Calculations on Bi2 Cl1 O4 Sc1 [P4/mmm, No. 123] with DFT-r2SCAN yield a n(Bi 6s) per atom summed over filled states of 1.7, a bismuth 6s band centre (filled states only, valence band top at zero) of -8.24 eV, a n(Bi 6p) per atom summed over filled states of 1.4, a bismuth 6p band centre (filled states only, valence band top at zero) of -3.60 eV, a n(Sc 3d) per atom summed over filled states of 1.1 and a scandium 3d band centre (filled states only, valence band top at zero) of -2.92 eV. With r2SCAN+rVV10, we obtain for C18H6F18N2 [P-1] an energy above hull (E_hull) of 229 meV per atom, an energy of cohesion of 4.99 eV/atom and a crystal density of 2.16 g cm⁻³. Calculations on F8 Mo1 V2 [C2/m, No. 12] (at 300 K) with r2SCAN+U yield a lattice thermal conductivity along the a axis of 5.3 W/mK, a κph ∥ b of 6.9 W/mK and a LTC along the c-axis of 4.8 W/mK. Calculations on Mo3 N2 Ta2 [I4/mmm, No. 139] with DFT-r2SCAN yield a crystal density of 12.51 g cm⁻³, a decomposition energy (negative if stable) of 49 meV per atom and a Fermi-level density of states of 0.45 per eV per atom. With DFT-r2SCAN, we obtain for Ba2 F2 Fe2 O1 Se2 [I4/mmm, No. 139] an energy above hull (E_hull) of 31 meV per atom, an energy of cohesion of 4.88 eV/atom and a crystal density of 5.78 g cm⁻³. Calculations on the (001) face of F9 O3 V4 [C2, No. 5] (top layer half a layer of O, then F) with r2SCAN+U yield an occupied surface-state level above the bulk VBM of 0.18 eV and a direction-averaged surface stress (tensile positive) of -0.7 N/m. With r2SCAN with HSE06 band edges, we obtain for a N_S center in Mg1 Na6 S4 [P6₃mc, No. 186] (site 2b at 1/3 2/3 0.06) a photoluminescence linewidth at 300 K for recombination of a valence-band hole with the defect in charge state -1 of 0.51 eV. With DFT-r2SCAN, we obtain for the (110) face of antiperovskite Sr₃PbO [Pm3̄m, No. 221] a work function of 1.82 eV. Calculations on La1 Rb3 S6 Tm2 [C2/m, No. 12] with r2SCAN+rVV10 yield a hole effective mass along [100] of 0.77 m_e, a b-axis hole effective mass of 0.78 m_e and a hole effective mass perpendicular to the ab plane of 4.7 m_e. Calculations on O6 Pa1 Pb2 Sc1 [C2/m, No. 12] with DFT-r2SCAN yield a Pa–O nearest-neighbor distance of 2.11 angstrom, a Sc–O nearest-neighbor distance of 2.12 angstrom and a Pb–O nearest-neighbor distance of 2.52 angstrom. With r2SCAN+rVV10, we obtain for a TmNiSb(110)/AlSb(110) stack an ideal work of separation (W_sep) of 1.97 J m⁻², a d_min (film–substrate) of 2.66 angstrom and an interfacial dipole of -0.316 eV. With r2SCAN+U shifted to the HSE06 gap, we obtain for Mn2 O6 Sn1 Zr1 [R3, No. 146] an index of refraction at 589 nm for light polarized perpendicular to the c-axis of 2.07 and a real part of the refractive index for E ∥ c at 589 nm of 2.03.